OsPr$_{3}$ (#62) by r2SCAN -> formation energy per atom -0.08 eV per atom
ordered TaW$_{1.5}$Mo$_{0.5}$N$_{3}$ (#156), neutral Mo vacancy defect, 48-atom cell by r2SCAN -> average nearest-neighbor outward relaxation at the defect site 0.067 Å, largest displacement of a host atom 0.283 Å
amorphous O$_{60}$Sr$_{20}$Ti$_{20}$, H on the O site, mean over sites by r2SCAN (remark: the same calculation in HSE06 failed its lab check; a learned potential made the glass) -> (+/0) defect level above the top of the valence band 3.28 eV, acceptor ionization energy (0/-) 3.57 eV, (+/-) defect level above the top of the valence band 3.43 eV
Li2In2TeSe3 (C2) by B1WC -> calculated direct gap E$_{g}$,dir 2.329 eV